RuNiSrB₂ [P4/nmm, #129] was studied in GGA-PBEsol, where its total magnetic moment equals 0.00 μB per formula unit.
Os₂Zr₂Ba₃O₁₂ [P-4m2, #115] was studied in r²SCAN, where its magnetic moment equals 0.00 μB/formula unit.
Within GGA-PBE, CrCoO₃ [R-3, #148] is found to have a net moment of 0.00 μB/formula unit.
Within r²SCAN, Hf3GaPbB3 [P321] is found to have a total spin moment of 0.00 μB/formula unit.
Within r²SCAN, Sc₃B [P-3m1, #164] (remark: the magnetic order is undecided) is found to have a net magnetic moment of 0.65 μB/formula unit.
Ni₂Y₂I [P6₃/mmc, #194] was studied in r²SCAN (remark: the magnetic order is undecided), where its total magnetic moment equals 0.14 μB/formula unit.
CrBaC [P4/nmm, #129] was studied in r2SCAN+rVV10, where its net moment per formula unit equals 0.00 μB.
Within r2SCAN+rVV10, Mg₂CaSb₂ [Fdd2, #43] is found to have a net magnetisation per formula unit of 0.00 Bohr magnetons.
Within GGA-PBE, V₂B₂As [P-6m2, #187] is found to have a net magnetic moment of 0.00 μB/formula unit.
Within HSE06+D3, YSbO₃ [R-3, #148] is found to have a total magnetic moment of 0.00 μB/formula unit.
CoFe₅ [P2/m, #10] was studied in GGA-PBEsol, where its magnetic moment equals 13.49 μB/formula unit.
tetragonal V₂FeO₄ was studied in r²SCAN, where its total spin moment per formula unit equals 8.00 μB.
Within r²SCAN, Pu₂SrRb₃O₉ [Cm, #8] is found to have a magnetic moment of 0.00 μB per formula unit.
POClF₂ [Pnma, #62] was studied in HSE06+D3, where its total spin moment per formula unit equals 0.00 μB.
GaNb₂C MAX phase was studied in r²SCAN, where its net magnetic moment equals 0.00 μB/formula unit.
AlGe₂N₃ [Pmn2₁, #31] was studied in r2SCAN+rVV10, where its magnetic moment equals 0.00 μB/formula unit.
MgTm [Pm-3m, #221] was studied in r²SCAN (remark: other calculations of this phase find no net moment), where its total magnetic moment per formula unit equals 1.50 μB.
Within HSE, Al₃GaO₆ [Imm2, #44] is found to have a net moment per formula unit of 0.00 μB.
Within r²SCAN, NaBiO3 [Cmcm] is found to have a total magnetic moment per formula unit of 0.00 μB.
Within GGA-PBE, NiCoFe [P3m1, #156] (remark: another spin order may be lower) is found to have a net magnetic moment of 4.91 μB/formula unit.
Within r²SCAN, Ir₃Fe₂ [R-3m, #166] is found to have a net magnetic moment of 0.00 μB/formula unit.
Within GGA-PBE, Ba2FeNbO6 [P4/mmm] (remark: not the ground state) is found to have a net magnetic moment of 3.94 μB/formula unit.
Mn3Pd3SiGe2 [P-62m] was studied in GGA-PBE (remark: another spin order may be lower), where its total spin moment equals 9.39 μB per formula unit.
CoRu4Ga5 [P4/mmm] was studied in r²SCAN, where its magnetic moment equals 0.00 μB/formula unit.
Mo₅Fe₃N₈ [C2/m, #12] was studied in r²SCAN, where its total magnetic moment per formula unit equals 0.00 μB.
ZnTaNbO6 [P42nm] was studied in HSE, where its total moment μ_tot equals 0.00 μB per formula unit.
Within PBE+U, V₂MnO₆ [C2/m, #12] is found to have a net magnetisation per formula unit of 5.00 Bohr magnetons.
Within HSE, TiCr₂Te₄ [C2/m, #12] is found to have a total magnetic moment per formula unit of 8.00 μB.
GaFePdHf [F-43m, #216] was studied in SCAN (remark: not the ground state), where its total spin moment equals 1.19 μB/formula unit.
Within r²SCAN, BiPd₆Sc [P4/mmm, #123] is found to have a total magnetic moment per formula unit of 0.00 μB.
Within r²SCAN, hexagonal La2O3 [P-3m1] is found to have a total magnetic moment per formula unit of 0.00 μB.
ZrZnCu₂Te₄ [P-42m, #111] was studied in r²SCAN, where its net magnetisation per formula unit equals 0.00 Bohr magnetons.